compound; method; RPA energy released on O₂ uptake [eV per molecule]
arsenopyrite-type RuSSb; the RPA on a reaction (on r2SCAN's orbitals); 3.97